{"formula": "Cs2KRbTeSe5", "sg": "Cm", "xc": "optPBE-vdW", "average electron effective mass [mₑ]": 0.59}
{"formula": "hafnium germanide HfGe2", "sg": "P6222", "xc": "WC", "near-Fermi-level density of states (DOS, window half-width ≈ 0.2 eV) [states/eV per atom]": 0.372}
{"formula": "Ni4Pt3 intermetallic", "sg": "R-3m", "xc": "r2SCAN meta-GGA", "bulk modulus B0 [GPa]": 225}
{"formula": "rubidium potassium technetium oxide Rb3KTc2O8", "sg": "P-3m1", "xc": "r2SCAN meta-GGA", "saturation magnetisation μ_0M_s [T]": 0.085}
{"formula": "BaZn(BO3)F", "sg": "P-6", "case": "Si incorporated on the B sublattice", "xc": "r2SCAN with HSE06 band edges", "ZPL energy for hole capture by the 0 charge state [eV]": 3.07, "reorganization energy for hole capture by the q = 0 defect [eV]": 1.98, "mean energy of the phonons coupled to hole capture by a centre of charge 0 [meV]": 54, "lower limit of the Huang-Rhys parameter for hole capture at q = 0": 36.9, "classical activation energy for non-radiative capture of a hole by the defect with charge 0 [eV]": 0.15, "photoluminescence peak energy for radiative recombination of a valence-band hole with the defect in charge state 0 [eV]": 1.09}
{"formula": "CH3LaO7S", "sg": "P43", "xc": "r2SCAN+SOC", "energy separation of the spin-split valence bands [meV]": 0.00, "spin-splitting energy ΔE (CB) [meV]": 6}
{"formula": "YScNi intermetallic", "sg": "P21/m", "xc": "r2SCAN meta-GGA", "shear modulus G [GPa]": 19, "modulus of elasticity [GPa]": 52}
{"formula": "thorium iron silicide ThFe2Si2", "sg": "I4/mmm", "xc": "r2SCAN meta-GGA", "remark": "metallic, and in good metals electrons carry most of the heat", "Pugh's ratio B/G": 1.63, "longitudinal sound velocity [km s⁻¹]": 5.33, "S-wave velocity VS [km s⁻¹]": 3.09, "mean sound velocity vm [km s⁻¹]": 3.43, "θ_Debye [K]": 402, "minimum lattice contribution to the thermal conductivity [W m⁻¹ K⁻¹]": 0.99}
{"formula": "GaAlGe4As2", "sg": "R3m", "xc": "HSE06 hybrid DFT", "theoretical bandgap [eV]": 1.00}
{"formula": "zinc lead oxide Zn2PbO4", "sg": "Fd-3m", "case": "at the lattice parameters of Ni2PbO4", "xc": "r2SCAN meta-GGA", "lowest zone-centre optic mode frequency (negative when imaginary) [cm^-1]": 99.10}
{"formula": "yttrium bismuth telluride Y4Bi3Te", "sg": "I4/mmm", "xc": "r2SCAN+rVV10", "width of the photon-energy range with hyperbolic dispersion [eV]": 0.00, "avg. Im ε_inter for λ from 800 to 2500 nm": 3.8}
{"formula": "potassium bismuth nickel oxide K3BiNi2O6", "sg": "C2/m", "xc": "r2SCAN+U", "volume per atom [Å^3/atom]": 13.3}